{"compound": "Co2ScB2", "space_group": "I4/mmm, No. 139", "method": "r2SCAN, harmonic, at constant volume", "harmonic heat capacity at 298 K by r2SCAN [J/(mol K)]": 96.5}
{"compound": "Zr2AlC MAX phase", "space_group": "P63/mmc", "system": "element: Al", "method": "r2SCAN, harmonic, at constant volume", "harmonic heat capacity at 298 K by r2SCAN [J/(mol K)]": 83.6}
{"compound": "InTiB", "space_group": "P-6m2, No. 187", "method": "r2SCAN, harmonic, at constant volume", "harmonic heat capacity at 298 K by r2SCAN [J/(mol K)]": 58.8}
{"compound": "Hf2MoSi2", "space_group": "P4/mbm", "method": "r2SCAN, harmonic, at constant volume", "harmonic heat capacity at 298 K by r2SCAN [J/(mol K)]": 110.0}
{"compound": "ScAsS", "space_group": "P21/m, No. 11", "method": "r2SCAN, harmonic, at constant volume", "harmonic heat capacity at 298 K by r2SCAN [J/(mol K)]": 69.0}
{"compound": "Rh3LaSb2", "space_group": "C2/m, No. 12", "method": "r2SCAN, harmonic, at constant volume", "harmonic heat capacity at 298 K by r2SCAN [J/(mol K)]": 143.4}
{"compound": "TaHfN", "space_group": "P3m1, No. 156", "method": "r2SCAN, harmonic, at constant volume", "harmonic heat capacity at 298 K by r2SCAN [J/(mol K)]": 62.7}
{"compound": "NbO5P", "space_group": "P4/n, No. 85", "method": "r2SCAN, harmonic, at constant volume", "harmonic heat capacity at 298 K by r2SCAN [J/(mol K)]": 114.1}
{"compound": "Al2Sn4O12", "space_group": "P-1, No. 2", "method": "r2SCAN+rVV10, harmonic, at constant volume", "harmonic heat capacity at 298 K by r2SCAN [J/(mol K)]": 320}
{"compound": "Ba3Ga2Ge4", "space_group": "P31m", "method": "r2SCAN, harmonic, at constant volume", "harmonic heat capacity at 298 K by r2SCAN [J/(mol K)]": 217.8}
{"compound": "WZr2N2", "space_group": "P4/nmm, No. 129", "method": "r2SCAN, harmonic, at constant volume", "harmonic heat capacity at 298 K by r2SCAN [J/(mol K)]": 100.5}
{"compound": "Zn5Mo", "space_group": "P-3m1, No. 164", "system": "element: Zn", "method": "r2SCAN, harmonic, at constant volume", "harmonic heat capacity at 298 K by r2SCAN [J/(mol K)]": 142.2}